Calculated properties

r2SCAN+SOC run on WB2 (space group R-3m) finished: volume of the conventional unit cell (hexagonal axes) = 164.1 Å³, number of formula units Z = 6
r2SCAN+U+rVV10 run on ScVO3 (space group Cc) finished: volume of the conventional unit cell (20 atoms) = 215.6 Å³
GGA-PBEsol run on bcc Nb finished: volume of the conventional unit cell (2 atoms) = 34.90 Å³
SevenNet-0 (machine-learned potential) run on WMoN2 (space group P3m1) finished: volume of the conventional unit cell = 47.98 Å³, number of formula units Z = 1
r2SCANh run on NaH (space group Fm-3m) finished: volume of the conventional unit cell = 110.2 Å³, number of formula units Z = 4
r²SCAN run on NaCu2Ti2Te4 (space group R3m) finished: volume of the conventional unit cell (hexagonal axes) = 655.6 Å³, number of atoms in the cell = 27, volume per atom = 24.28 Å³
r²SCAN run on Y3Ni2Ag3 (space group P-62m) finished: volume of the conventional unit cell = 162.5 Å³, number of formula units Z = 1
GGA-PBEsol run on CdHg3Sb4As4 (space group R3m) finished: volume of the conventional unit cell (hexagonal axes) = 900.1 Å³, number of atoms in the cell = 36, volume per atom = 25.00 Å³
r2SCAN+rVV10 run on LiPdBi2 (space group P-3m1) finished: volume of the conventional unit cell (4 atoms) = 91.20 Å³
BEEF-vdW run on Al2ScPd3 (space group P4/mmm) finished: volume of the conventional unit cell = 95.38 Å³, number of formula units Z = 1, volume per atom = 15.90 Å³
GGA-PBE run on Cs2TiWCl6 (space group P-3m1) finished: volume of the conventional unit cell (10 atoms) = 282.8 Å³
BEEF-vdW run on perovskite EuTiO3 (space group Pm-3m) finished: volume of the conventional unit cell (Z = 1) = 61.30 Å³, volume per atom = 12.26 Å³